Calculated properties

With r²SCAN + spin-orbit coupling, we obtain for holes in BaIn2 (space group Imma) (remark: The undoped crystal's own electrons and holes change the coefficient by 10 μV/K or more up to 10²¹ per cm³ at 300 K, up to 10²¹ at 600 K and up to 10²¹ at 900 K, and the second set's often at heavier doping and lower temperature too. Those values hang on the overlap, and on giving electrons and holes the same relaxation time. r2SCAN can close a real gap. HSE06 gives these bands no gap) a peak relaxation-time-normalized power factor at room temperature of 1.1 ×10¹⁰ W/(m K² s), a peak relaxation-time-normalized power factor at 600 K of 2.5 ×10¹⁰ W/(m K² s) and a peak relaxation-time-normalized power factor at 900 K of 3.6 ×10¹⁰ W/(m K² s).
With r²SCAN + spin-orbit coupling, we obtain for conduction-band electrons in SnS (space group P-1) (remark: The undoped crystal's own electrons and holes change the coefficient by 10 μV/K or more up to 10¹⁸ per cm³ at 900 K, and the second set's often at heavier doping and lower temperature too. Those values hang on the gap, and on giving electrons and holes the same relaxation time. r2SCAN usually makes a gap too narrow. HSE06 gives these bands a gap of 0.99 eV) a maximum PF/τ at room temperature with a Seebeck coefficient of at least 100 μV/K in magnitude of 4.3 ×10¹⁰ W/(m K² s), a maximum PF/τ at 600 K with a Seebeck coefficient of at least 100 μV/K in magnitude of 13 ×10¹⁰ W/(m K² s) and a maximum PF/τ at 900 K with a Seebeck coefficient of at least 100 μV/K in magnitude of 49 ×10¹⁰ W/(m K² s).
Calculations on conduction-band electrons in PtGeSe4 (space group C2/m) with HSE06 + spin-orbit coupling yield a peak relaxation-time-normalized power factor at room temperature of 18 ×10¹⁰ W/(m K² s), a peak relaxation-time-normalized power factor at 600 K of 50 ×10¹⁰ W/(m K² s) and a peak relaxation-time-normalized power factor at 900 K of 71 ×10¹⁰ W/(m K² s).
Calculations on holes in AgP15 (space group P-1) with r²SCAN + spin-orbit coupling (remark: The undoped crystal's own electrons and holes change the coefficient by 10 μV/K or more up to 10¹⁸ per cm³ at 900 K, and the second set's often at heavier doping and lower temperature too. Those values hang on the gap, and on giving electrons and holes the same relaxation time. r2SCAN usually makes a gap too narrow. HSE06 gives these bands a gap of 1.64 eV) yield a peak relaxation-time-normalized power factor at room temperature of 13 ×10¹⁰ W/(m K² s), a peak relaxation-time-normalized power factor at 600 K of 19 ×10¹⁰ W/(m K² s) and a peak relaxation-time-normalized power factor at 900 K of 21 ×10¹⁰ W/(m K² s).
Calculations on holes in K2NiF4-type Ba2ZrS4 with r²SCAN + spin-orbit coupling (remark: The undoped crystal's own electrons and holes change the coefficient by 10 μV/K or more up to 10¹⁹ per cm³ at 900 K, and the second set's often at heavier doping and lower temperature too. Those values, of which some even have their sign reversed, hang on the gap, and on giving electrons and holes the same relaxation time. r2SCAN usually makes a gap too narrow. HSE06 gives these bands a gap of 1.35 eV) yield a peak relaxation-time-normalized power factor at room temperature of 16 ×10¹⁰ W/(m K² s), a peak relaxation-time-normalized power factor at 600 K of 36 ×10¹⁰ W/(m K² s) and a peak relaxation-time-normalized power factor at 900 K of 48 ×10¹⁰ W/(m K² s).
With HSE06 + spin-orbit coupling, we obtain for conduction-band electrons in YCd4O(BO3)3 (space group Cm) a peak relaxation-time-normalized power factor at room temperature of 2.6 ×10¹⁰ W/(m K² s), a peak relaxation-time-normalized power factor at 600 K of 7.4 ×10¹⁰ W/(m K² s) and a peak relaxation-time-normalized power factor at 900 K of 13 ×10¹⁰ W/(m K² s).
Calculations on holes in BeCdGe2P4 (space group I-4) with r²SCAN + spin-orbit coupling yield a maximum PF/τ at room temperature with a Seebeck coefficient of at least 100 μV/K in magnitude of 9.9 ×10¹⁰ W/(m K² s) and a maximum PF/τ at 600 K with a Seebeck coefficient of at least 100 μV/K in magnitude of 44 ×10¹⁰ W/(m K² s).
Calculations on conduction-band electrons in thortveitite-type In2Ge2O7 (space group C2/m) with HSE06 + spin-orbit coupling yield a peak relaxation-time-normalized power factor at room temperature of 2.2 ×10¹⁰ W/(m K² s), a peak relaxation-time-normalized power factor at 600 K of 6.1 ×10¹⁰ W/(m K² s) and a peak relaxation-time-normalized power factor at 900 K of 11 ×10¹⁰ W/(m K² s).
With HSE06 + spin-orbit coupling, we obtain for conduction-band electrons in chalcopyrite CuAlTe2 a maximum PF/τ at room temperature with a Seebeck coefficient of at least 100 μV/K in magnitude of 25 ×10¹⁰ W/(m K² s).
Calculations on conduction-band electrons in Ag2MgGeS4 (space group Pmn2_1) with HSE06 + spin-orbit coupling yield a maximum PF/τ at 900 K with a Seebeck coefficient of at least 100 μV/K in magnitude of 9.5 ×10¹⁰ W/(m K² s).
Calculations on electrons in MgHgSn2As4 (space group I-4) with r²SCAN + spin-orbit coupling (remark: The undoped crystal's own electrons and holes change the coefficient by 10 μV/K or more up to 10¹⁸ per cm³ at 600 K and up to 10¹⁸ at 900 K, and the second set's often at heavier doping and lower temperature too. Those values hang on the gap, and on giving electrons and holes the same relaxation time. r2SCAN usually makes a gap too narrow. HSE06 gives these bands a gap of 0.41 eV) yield a peak relaxation-time-normalized power factor at room temperature of 0.46 ×10¹⁰ W/(m K² s), a peak relaxation-time-normalized power factor at 600 K of 1.7 ×10¹⁰ W/(m K² s) and a peak relaxation-time-normalized power factor at 900 K of 4.1 ×10¹⁰ W/(m K² s).
Calculations on conduction-band electrons in BiNb3O9 (space group P2_1/m) with r²SCAN + spin-orbit coupling yield a peak relaxation-time-normalized power factor at room temperature of 12 ×10¹⁰ W/(m K² s), a peak relaxation-time-normalized power factor at 600 K of 25 ×10¹⁰ W/(m K² s) and a peak relaxation-time-normalized power factor at 900 K of 31 ×10¹⁰ W/(m K² s).
With HSE06 + spin-orbit coupling, we obtain for conduction-band electrons in BiZnO2F (space group P4mm) a peak relaxation-time-normalized power factor at room temperature of 2.6 ×10¹⁰ W/(m K² s), a peak relaxation-time-normalized power factor at 600 K of 7.4 ×10¹⁰ W/(m K² s) and a peak relaxation-time-normalized power factor at 900 K of 13 ×10¹⁰ W/(m K² s).
Calculations on electrons in SrNb2V2O11 (space group Cm) with r²SCAN + spin-orbit coupling yield a peak relaxation-time-normalized power factor at room temperature of 9.3 ×10¹⁰ W/(m K² s), a peak relaxation-time-normalized power factor at 600 K of 28 ×10¹⁰ W/(m K² s) and a peak relaxation-time-normalized power factor at 900 K of 40 ×10¹⁰ W/(m K² s).
Calculations on holes in PX-phase PbTiO3 with r²SCAN + spin-orbit coupling yield a peak relaxation-time-normalized power factor at room temperature of 13 ×10¹⁰ W/(m K² s), a peak relaxation-time-normalized power factor at 600 K of 27 ×10¹⁰ W/(m K² s) and a peak relaxation-time-normalized power factor at 900 K of 34 ×10¹⁰ W/(m K² s).
Calculations on electrons in Ba2SrB2S6 (space group C2/m) with r²SCAN + spin-orbit coupling yield a maximum PF/τ at room temperature with a Seebeck coefficient of at least 100 μV/K in magnitude of 5.6 ×10¹⁰ W/(m K² s).
Calculations on conduction-band electrons in Ba2CaIn2As4 (space group C2/m) with HSE06 + spin-orbit coupling yield a maximum PF/τ at room temperature with a Seebeck coefficient of at least 100 μV/K in magnitude of 4.4 ×10¹⁰ W/(m K² s).
Calculations on conduction-band electrons in Bi2Te3 (space group Fmm2) with r²SCAN + spin-orbit coupling (remark: The undoped crystal's own electrons and holes change the coefficient by 10 μV/K or more up to 10¹⁸ per cm³ at 300 K, up to 10¹⁹ at 600 K and up to 10²⁰ at 900 K, and the second set's often at heavier doping and lower temperature too. Those values hang on the gap, and on giving electrons and holes the same relaxation time. r2SCAN usually makes a gap too narrow. HSE06 gives these bands a gap of 0.17 eV) yield a maximum PF/τ at 900 K with a Seebeck coefficient of at least 100 μV/K in magnitude of 13 ×10¹⁰ W/(m K² s).
Calculations on conduction-band electrons in olivine-type Ca2SnS4 with r²SCAN + spin-orbit coupling yield a peak relaxation-time-normalized power factor at room temperature of 10 ×10¹⁰ W/(m K² s), a peak relaxation-time-normalized power factor at 600 K of 18 ×10¹⁰ W/(m K² s) and a peak relaxation-time-normalized power factor at 900 K of 21 ×10¹⁰ W/(m K² s).
With HSE06 + spin-orbit coupling, we obtain for conduction-band electrons in Na2PdH4 (space group I4/mmm) a peak relaxation-time-normalized power factor at room temperature of 8.7 ×10¹⁰ W/(m K² s), a peak relaxation-time-normalized power factor at 600 K of 25 ×10¹⁰ W/(m K² s) and a peak relaxation-time-normalized power factor at 900 K of 45 ×10¹⁰ W/(m K² s).
Calculations on holes in CaBi4S7 (space group Cm) with r²SCAN + spin-orbit coupling (remark: The undoped crystal's own electrons and holes change the coefficient by 10 μV/K or more up to 10¹⁹ per cm³ at 900 K, and the second set's often at heavier doping and lower temperature too. Those values, of which some even have their sign reversed, hang on the gap, and on giving electrons and holes the same relaxation time. r2SCAN usually makes a gap too narrow. HSE06 gives these bands a gap of 1.00 eV) yield a maximum PF/τ at room temperature with a Seebeck coefficient of at least 100 μV/K in magnitude of 11 ×10¹⁰ W/(m K² s).
With HSE06 + spin-orbit coupling, we obtain for conduction-band electrons in KLaO2 (space group R-3m) a peak relaxation-time-normalized power factor at room temperature of 12 ×10¹⁰ W/(m K² s), a peak relaxation-time-normalized power factor at 600 K of 35 ×10¹⁰ W/(m K² s) and a peak relaxation-time-normalized power factor at 900 K of 66 ×10¹⁰ W/(m K² s).
Calculations on conduction-band electrons in Pb4Zr3TiO12 (space group Cm) with HSE06 + spin-orbit coupling yield a maximum PF/τ at room temperature with a Seebeck coefficient of at least 100 μV/K in magnitude of 4.9 ×10¹⁰ W/(m K² s).
Calculations on conduction-band electrons in SrSe2O5 (space group P-1) with r²SCAN + spin-orbit coupling yield a peak relaxation-time-normalized power factor at room temperature of 6.0 ×10¹⁰ W/(m K² s), a peak relaxation-time-normalized power factor at 600 K of 7.3 ×10¹⁰ W/(m K² s) and a peak relaxation-time-normalized power factor at 900 K of 7.3 ×10¹⁰ W/(m K² s).
Calculations on holes in half-Heusler LuNiSb with HSE06 + spin-orbit coupling yield a peak relaxation-time-normalized power factor at room temperature of 6.2 ×10¹⁰ W/(m K² s), a peak relaxation-time-normalized power factor at 600 K of 20 ×10¹⁰ W/(m K² s) and a peak relaxation-time-normalized power factor at 900 K of 37 ×10¹⁰ W/(m K² s).
With r²SCAN + spin-orbit coupling, we obtain for conduction-band electrons in Zr2TiPd4Sb4 (space group I-42m) (remark: The undoped crystal's own electrons and holes change the coefficient by 10 μV/K or more up to 10¹⁸ per cm³ at 600 K and up to 10¹⁹ at 900 K, and the second set's often at heavier doping and lower temperature too. Those values hang on the gap, and on giving electrons and holes the same relaxation time. HSE06 gives these bands a gap of 0.79 eV) a maximum PF/τ at room temperature with a Seebeck coefficient of at least 100 μV/K in magnitude of 16 ×10¹⁰ W/(m K² s).
Calculations on electrons in Ag2Ga2TeSe3 (space group C2) with HSE06 + spin-orbit coupling yield a peak relaxation-time-normalized power factor at room temperature of 1.3 ×10¹⁰ W/(m K² s), a peak relaxation-time-normalized power factor at 600 K of 3.6 ×10¹⁰ W/(m K² s) and a peak relaxation-time-normalized power factor at 900 K of 6.5 ×10¹⁰ W/(m K² s).
With HSE06 + spin-orbit coupling, we obtain for electrons in LaPdP (space group P63/mmc) a peak relaxation-time-normalized power factor at 600 K of 5.2 ×10¹⁰ W/(m K² s) and a peak relaxation-time-normalized power factor at 900 K of 9.6 ×10¹⁰ W/(m K² s).
Calculations on holes in Ba2B10O17 (space group P-1) with r²SCAN + spin-orbit coupling (remark: The holes are so heavy that they may hop rather than move in bands, which the calculation assumes) yield a peak relaxation-time-normalized power factor at room temperature of 3.9 ×10¹⁰ W/(m K² s), a peak relaxation-time-normalized power factor at 600 K of 4.3 ×10¹⁰ W/(m K² s) and a peak relaxation-time-normalized power factor at 900 K of 4.1 ×10¹⁰ W/(m K² s).
With r²SCAN + spin-orbit coupling, we obtain for conduction-band electrons in K2AgAs (space group Cmcm) a maximum PF/τ at room temperature with a Seebeck coefficient of at least 100 μV/K in magnitude of 4.0 ×10¹⁰ W/(m K² s), a maximum PF/τ at 600 K with a Seebeck coefficient of at least 100 μV/K in magnitude of 14 ×10¹⁰ W/(m K² s) and a maximum PF/τ at 900 K with a Seebeck coefficient of at least 100 μV/K in magnitude of 37 ×10¹⁰ W/(m K² s).
Calculations on holes in BaMg2(PO4)2 (space group R-3) with HSE06 + spin-orbit coupling yield a peak relaxation-time-normalized power factor at room temperature of 14 ×10¹⁰ W/(m K² s), a peak relaxation-time-normalized power factor at 600 K of 23 ×10¹⁰ W/(m K² s) and a peak relaxation-time-normalized power factor at 900 K of 24 ×10¹⁰ W/(m K² s).
With r²SCAN + spin-orbit coupling, we obtain for holes in LaAgOTe (space group P4/nmm) a maximum PF/τ at room temperature with a Seebeck coefficient of at least 100 μV/K in magnitude of 3.5 ×10¹⁰ W/(m K² s) and a maximum PF/τ at 600 K with a Seebeck coefficient of at least 100 μV/K in magnitude of 13 ×10¹⁰ W/(m K² s).